Q: What does r²SCAN+rVV10 give for V₃As₂Se₃ (P1̄)?
A: The theoretical band gap is 0.00 eV.